At the r2SCAN level, Ge2Rh2U in I4/mmm, tetragonal shows a resistivity–mean free path product along the worst axis of 20.2 ×10⁻¹⁶ Ω m².

At the r2SCAN+rVV10 level, monoclinic VCrSe$_{4}$ in P2/m, monoclinic shows a cell volume per atom of 20.5 Å³ per atom.